r2SCAN run on Mn2VSi (manganese vanadium silicide) (Fm-3m, No. 225) finished: energy above hull = 0.0 meV/atom, cohesive energy = 4.35 eV/atom, states at Fermi level = 0.44 per eV per atom, unenhanced Sommerfeld coefficient = 4.16 mJ/(mol K²), density = 7.03 g/cm³
r2SCAN run on HfCo6Ga5 intermetallic (Cmmm, No. 65) finished: energy above hull = 22 meV/atom, cohesive energy = 4.33 eV/atom, states at Fermi level = 0.28 per eV per atom, unenhanced Sommerfeld coefficient = 7.9 mJ/(mol K²), density = 9.87 g/cm³, formation energy with spin-orbit coupling = -0.259 eV/atom
r2SCAN run on MgPtAu2 (P4/mmm) finished: energy above hull = 0.0 meV/atom, cohesive energy = 4.08 eV/atom, states at Fermi level = 0.17 per eV per atom, unenhanced Sommerfeld coefficient = 1.60 mJ/(mol K²), density = 15.56 g/cm³, formation energy with spin-orbit coupling = -0.520 eV/atom
r2SCAN run on La3Pt8Zn intermetallic (R3m, No. 160) finished: energy above hull = 35 meV/atom, cohesive energy = 5.91 eV/atom, states at Fermi level = 0.41 per eV per atom, unenhanced Sommerfeld coefficient = 11.6 mJ/(mol K²), density = 14.58 g/cm³, formation energy with spin-orbit coupling = -0.992 eV/atom
r2SCAN run on Co5NiPt6 (Immm) finished: energy above hull = 3 meV/atom, cohesive energy = 5.33 eV/atom, states at Fermi level = 0.74 per eV per atom, unenhanced Sommerfeld coefficient = 21.0 mJ/(mol K²), density = 15.79 g/cm³, formation energy with spin-orbit coupling = -0.125 eV/atom
r2SCAN run on PrNi2Si2 (praseodymium nickel silicide) (I4/mmm, No. 139) finished: energy above hull = 0.0 meV/atom, states at Fermi level = 0.62 per eV per atom, unenhanced Sommerfeld coefficient = 7.30 mJ/(mol K²), density = 6.59 g/cm³
r2SCAN run on Sr2Pd5Cu5 intermetallic (Pmmm, No. 47) finished: energy above hull = 33 meV/atom, cohesive energy = 3.97 eV/atom, states at Fermi level = 0.30 per eV per atom, unenhanced Sommerfeld coefficient = 8.4 mJ/(mol K²), density = 8.33 g/cm³
r2SCAN run on Pd2TiIn (P4/mmm) finished: energy above hull = 23 meV/atom, cohesive energy = 4.42 eV/atom, states at Fermi level = 0.49 per eV per atom, unenhanced Sommerfeld coefficient = 4.64 mJ/(mol K²), density = 9.34 g/cm³